Simulation summary

At the r2SCAN+U and HSE06 level, rhombohedral Y3VO6 in R-3, no. 148 shows a total (electronic + ionic) dielectric constant of 12.3.